CdPbAs2 in I-42d, No. 122 by SCAN+rVV10 -> volume of the unit cell (16 atoms) 468.7 Å³